r2SCAN+rVV10 predicts that CdPbF6 [R-3] has a computed band gap of 3.0 eV.

HSEsol predicts that trigonal Ga3PNSb [P3m1] has a computed band gap of 0.0 eV.

HSE gives monoclinic Li4TiTcO6 [C2] a computed band gap of 3.1 eV.

r2SCAN+rVV10 gives monoclinic Rb2AsHCl6 [Cm] a computed band gap of 3.5 eV.

an optimally tuned hybrid with spin-orbit coupling predicts that tetragonal Sc2MoO6 [P42/mnm] has a computed band gap of 3.3 eV.

HSE06+D3(BJ) predicts that orthorhombic HfGeSeTe3 [Cmc21] (P = 2 GPa) has a computed band gap of 0.7 eV.

HSE predicts that monoclinic ScO2 [C2/m] has a computed band gap of 5.3 eV.

When BaO (Fm-3m) at ambient pressure is measured, the band gap is 3.9 eV. HSE predicts that NiAs-type BaO [P63/mmc] (P = 8 GPa) has a computed band gap of 3.8 eV.

HSE gives monoclinic YInTe2 [P2/m] a computed band gap of 1.1 eV.

Experimentally, Cu2S (chalcocite, P21/c) has a band gap of 1.2 eV (direct). r²SCAN gives orthorhombic Cu2S [Imm2] a computed band gap of 0.0 eV.

HSE predicts that hexagonal VMoSe4 [P-6m2] has a computed band gap of 0.3 eV.

r²SCAN predicts that TlCO3 [R-3] has a computed band gap of 2.2 eV.

HSE predicts that trigonal CsFePdF6 [P312] has a computed band gap of 4.1 eV.

When CoGa2O4 (spinel, Fd-3m) is measured, the optical gap is 3.55 eV (single crystal, ellipsometry). G₀W₀@HSE06 with spin-orbit coupling predicts that orthorhombic CoGa2O4 [Imma] (structure from r2SCAN with a Hubbard U correction) has a computed band gap of 3.3 eV.

GGA-PBEsol gives tetragonal B4P3As [I-42m] (-3% uniaxial deformation along [001]) a computed band gap of 0.6 eV.

HSE predicts that monoclinic Tl2CoF4 [C2/m] has a computed band gap of 3.9 eV.

HSE predicts that CuBC4N4 [P-43m] has a computed band gap of 4.8 eV.

r²SCAN gives triclinic RbTl3(IO3)6 [P-1] a computed band gap of 2.5 eV.

GGA-PBEsol predicts that tetragonal SrCuPtGa2 [I-4m2] has a computed band gap of 0.0 eV.

HSE gives cubic MgTiIrIn [F-43m] a computed band gap of 1.3 eV.

optB88-vdW gives tetragonal Zn5Se4Te [I-4m2] (+2% (100) biaxial strain) a computed band gap of 0.6 eV.

Measurements on Nb3Al (Pm-3n) find a band gap of 0 eV (a metal, no gap). GGA-PBEsol gives Nb3Al [P4/mmm] a computed band gap of 0.0 eV.

r²SCAN gives orthorhombic MgNi3Si2 [Imm2] a computed band gap of 0.0 eV.

HSE predicts that BaLaNiRuO6 [I-4] has a computed band gap of 2.6 eV.